DFT results

Compound & Space group & Method & Remark & Result \\
\hline
RbFeVF6 & Imma, no. 74 & DFT (r2SCAN) & - & total magnetic moment 0.00 μB per formula unit \\
LiNdOTe & P4/nmm, no. 129 & r²SCAN+rVV10 & 4f moments left out & net magnetic moment 0.00 μB/formula unit \\
LiCaLaH6 & P3, no. 143 & DFT (r2SCAN) & - & magnetic moment 0.00 μB/formula unit \\
CoRhF6 & R-3, no. 148 & HISS & - & net moment per formula unit 4.0 μB \\
TlBa2RuO6 & C2/m, no. 12 & DFT (r2SCAN) & - & total magnetic moment 0.00 μB per formula unit \\
GdAgOSe & P4/nmm, no. 129 & mBEEF & another spin order may be lower & total spin moment 7.0 μB per formula unit \\
Co4NiAl3 & Cmmm & DFT (r2SCAN) & another spin order may be lower & total magnetic moment 2.97 μB per formula unit \\
CsRbSnBrCl5 & Imm2, no. 44 & DFT (r2SCAN) & - & magnetic moment 0.00 μB/formula unit \\
W2MnNi3Ga2 & Pn-3m, no. 224 & DFT (PBE) & - & net moment 0.00 μB/formula unit \\
Ni6Zn5Al & P2/m, no. 10 & DFT (r2SCAN) & - & magnetic moment per formula unit 0.00 μB \\
K2FeF5 & Pnma, no. 62 & r²SCAN+U & - & total magnetic moment 0.00 μB/formula unit \\
CeTl & Cmcm, no. 63 & DFT (r2SCAN) & - & magnetic moment 0.00 μB per formula unit \\
LiZr2RuS6 & R-3, no. 148 & r²SCAN+rVV10 & - & total spin moment 1.0 μB/formula unit \\
TbAgGa2 & Pnma & DFT (r2SCAN) & 4f moments left out & total spin moment 0.00 μB per formula unit \\
MnNiSb & P63/mmc & DFT (r2SCAN) & - & total magnetic moment 3.8 μB/formula unit \\
LuCrGe2 & Cmcm, no. 63 & DFT (PBE) & another spin order may be lower & magnetic moment per formula unit 1.81 μB \\